Computed values

Q: What does r2SCAN+rVV10 give for Sr₅YS₆ [C2/m]?
A: The 11 component of the elastic stiffness tensor in Voigt notation is 112 GPa, the 12 component of the elastic stiffness tensor in Voigt notation is 30.1 GPa, the 13 component of the elastic stiffness tensor in Voigt notation is 41.1 GPa, the 22 component of the elastic stiffness tensor in Voigt notation is 112 GPa, the 23 component of the elastic stiffness tensor in Voigt notation is 41.3 GPa and the 33 component of the elastic stiffness tensor in Voigt notation is 100 GPa.

Q: What does r2SCAN+U give for Ba2MoF7 [P1]?
A: The 45 component of the elastic stiffness tensor in Voigt notation is 0.2 GPa, the 46 component of the elastic stiffness tensor in Voigt notation is -0.2 GPa and the 56 component of the elastic stiffness tensor in Voigt notation is -2.1 GPa.